At the r2SCAN level, monoclinic TiZnHo2O6 (No. 14) shows a volume of the conventional unit cell of 224.6 Å³ and a number of atoms in the cell of 20. At the rev-vdW-DF2 level, cubic perovskite strontium germanate shows a volume of the conventional unit cell of 56.05 Å³ and a number of formula units Z of 1.